DFT results

According to r2SCAN, KGaOS (space group Pmc21) has a zz component of the S electric-field-gradient tensor in its principal axis system of -11.1 ×10²¹ V/m², an asymmetry parameter η of the S EFG tensor of 0.73, a modulus of the sulfur nuclear quadrupole coupling e²Qq/h of 18.7 MHz and a highest NQR transition frequency for S of 10.1 MHz.

At the r2SCAN+rVV10 level, Na3AcNp2Te6 (space group C2/m) shows a zz component of the Ac electric-field-gradient tensor in its principal axis system of 5.45 ×10²¹ V/m² and an asymmetry parameter η of the Ac EFG tensor of 0.22.